Computed values

Within DD-RSH-CAM, a N monovacancy in Y2(CN2)3 [R-3c] is found to have an ε(0/1+) − E_v of 5.00 eV, an E_c − ε(0/1+) of 1.74 eV, an ε(1-/0) − E_v of 5.56 eV, an E_c − ε(1-/0) of 1.18 eV, an ε(2-/1-) − E_v of 6.14 eV and an E_c − ε(2-/1-) of 0.61 eV.